Br2Cl4PuTl2 [C2/m] was studied in r²SCAN+rVV10, where its hole mass (at 4° from a) equals 4.0 m_e, its hole mass (along b) equals 8.1 m_e and its hole mass (at 4° from the normal to the ab plane) equals 11 m_e.

KSc5S8 [C2/m] was studied in r2SCAN meta-GGA, where its hole mass (along b) equals 0.51 m_e, its hole mass (at 4° from the normal to the bc plane) equals 0.63 m_e and its hole mass (at 4° from c) equals 3.0 m_e.

francium mercury fluoride (Fr3Hg2F9) [P-3m1] was studied in r2SCAN meta-GGA, where its hole mass (in the ab plane) equals 2.3 m_e and its hole mass (along c) equals 23 m_e.

Ge3I2Se2 [C2/m] was studied in r²SCAN+rVV10, where its hole mass (along b) equals 0.090 m_e, its hole mass (at 7° from [101]) equals 0.35 m_e and its hole mass (at 23° from [10−1]) equals 0.98 m_e.

molybdenum oxide (MoO3) [Pna21] was studied in r2SCAN meta-GGA, where its hole mass (along a) equals 2.9 m_e, its hole mass (along b) equals 2.9 m_e and its hole mass (along c) equals 4.9 m_e.

yttrium silver scandium sulfide (Y2Ag3ScS6) [C2/m] was studied in r2SCAN meta-GGA, where its hole mass (at 24° from c) equals 0.35 m_e, its hole mass (along b) equals 0.93 m_e and its hole mass (at 6° from [101]) equals 1.8 m_e.

Within r²SCAN+rVV10, GeHfTe4 [Cmc21] is found to have a hole mass (along c) of 0.29 m_e, a hole mass (along b) of 0.52 m_e and a hole mass (along a) of 0.88 m_e.

Within r²SCAN+rVV10, strontium silver scandium telluride (SrAgScTe3) [Cmcm] is found to have a hole mass (along a) of 0.19 m_e, a hole mass (along c) of 0.67 m_e and a hole mass (along b) of 1.0 m_e.

calcium neptunium molybdenum oxide (Ca2NpMoO6) [P21/c] was studied in r²SCAN+U, where its hole mass (at 16° from a) equals 8.3 m_e, its hole mass (at 16° from the normal to the ab plane) equals 9.1 m_e and its hole mass (along b) equals 14 m_e.

yttrium magnesium manganese oxide (Y2MgMnO6) [C2/m] was studied in r²SCAN+U, where its hole mass (along b) equals 0.88 m_e, its hole mass (at 7° from [10−1]) equals 2.8 m_e and its hole mass (at 27° from the normal to the ab plane) equals 10 m_e.

lithium thallium vanadium selenide (Li2TlVSe4) [I-42m] was studied in r²SCAN+rVV10, where its hole mass (in the ab plane) equals 0.45 m_e and its hole mass (along c) equals 0.73 m_e.

CaMnNbO6Sr [I-4m2] was studied in r²SCAN+U, where its hole mass (in the ab plane) equals 1.9 m_e and its hole mass (along c) equals 0.32 m_e.

Within r2SCAN meta-GGA, LaHgO2Cl [P21/m] is found to have a hole mass (at 8° from [10−1]) of 2.7 m_e, a hole mass (at 15° from [101]) of 3.4 m_e and a hole mass (along b) of 3.6 m_e.

Within r²SCAN+U, CsMoO8P2 [P21/c] is found to have a hole mass (along a) of 2.0 m_e.

C6K4N6V [P21/c] was studied in r2SCAN meta-GGA, where its hole mass (at 2° from c) equals 47 m_e.

C5H5NOS [Pna21] was studied in r²SCAN+rVV10, where its hole mass (along c) equals 4.8 m_e, its hole mass (along a) equals 8.5 m_e and its hole mass (along b) equals 12 m_e.

C2CaO4 [Pmna] was studied in r2SCAN meta-GGA, where its hole mass (along b) equals 7.2 m_e, its hole mass (along c) equals 23 m_e and its hole mass (along a) equals 36 m_e.

Within r²SCAN+rVV10, H2ISm [R-3m] is found to have a hole mass (in the ab plane) of 0.28 m_e and a hole mass (along c) of 7.5 m_e.

C8H6N4 [P-1] was studied in r²SCAN+rVV10, where its hole mass (at 16° from [1−1−1]) equals 7.0 m_e, its hole mass (at 21° from [111]) equals 8.5 m_e and its hole mass (at 4° from [01−1]) equals 41 m_e.

cesium aluminum hydride (CsAlH) [R-3m] was studied in r²SCAN+rVV10, where its hole mass (in the ab plane) equals 0.39 m_e and its hole mass (along c) equals 5.8 m_e.

CuSScSe [C2/m] was studied in r2SCAN meta-GGA, where its hole mass (along b) equals 0.24 m_e, its hole mass (at 19° from [10−1]) equals 0.60 m_e and its hole mass (at 24° from [101]) equals 1.3 m_e.

Within r²SCAN+rVV10, AtH4P [P4/nmm] is found to have a hole mass (in the ab plane) of 1.5 m_e and a hole mass (along c) of 1.5 m_e.

Within r2SCAN meta-GGA, Na4OBr2 [I4/mmm] is found to have a hole mass (in the ab plane) of 3.9 m_e.

Within r2SCAN meta-GGA, Na2Ti2As2O [I4/mmm] is found to have a hole mass (in the ab plane) of 0.93 m_e and a hole mass (along c) of 4.5 m_e.

O4SeTe [Cc] was studied in r2SCAN meta-GGA, where its hole mass (normal to the bc plane) equals 1.2 m_e, its hole mass (along c) equals 1.9 m_e and its hole mass (along b) equals 10 m_e.

Within r²SCAN+U, double perovskite CoLa2O6Ti is found to have a hole mass (at 15° from the normal to the ab plane) of 4.8 m_e, a hole mass (along b) of 8.1 m_e and a hole mass (at 15° from a) of 16 m_e.

As2O8Pd3 [P-1] was studied in r2SCAN meta-GGA, where its hole mass (at 12° from [101]) equals 3.2 m_e, its hole mass (at 23° from [10−1]) equals 6.7 m_e and its hole mass (at 3° from the normal to the ac plane) equals 23 m_e.

Within r²SCAN+U+rVV10, F2O7Te2V2 [P-1] is found to have a hole mass (at 21° from c) of 5.6 m_e, a hole mass (at 21° from the normal to the bc plane) of 18 m_e and a hole mass (at 4° from the normal to the ac plane) of 38 m_e.

Within r²SCAN+rVV10, CsHSeSiTe [Cm] is found to have a hole mass (along b) of 0.39 m_e, a hole mass (at 10° from the normal to the ab plane) of 4.3 m_e and a hole mass (at 10° from a) of 12 m_e.

Cs2Po4Pt3 [Fmmm] was studied in r²SCAN+rVV10, where its hole mass (along b) equals 0.38 m_e, its hole mass (along a) equals 0.86 m_e and its hole mass (along c) equals 1.1 m_e.

Within r²SCAN+rVV10, F5GeHg [P-1] is found to have a hole mass (at 15° from the normal to the bc plane) of 2.5 m_e, a hole mass (at 15° from b) of 4.2 m_e and a hole mass (at 8° from the normal to the ab plane) of 24 m_e.

NdSmBr3 [C2/m] was studied in r²SCAN+rVV10, where its hole mass (along b) equals 1.8 m_e, its hole mass (at 9° from a) equals 2.4 m_e and its hole mass (at 9° from the normal to the ab plane) equals 9.7 m_e.